Computed values

## BaSr₂Ca₃Si₂Cl₄ (C2)
DFT (r2SCAN) results
average bond length from Ba to its 6 closest atoms: 3.208 Å
average bond length from Ca to its 6 closest atoms: 3.057 Å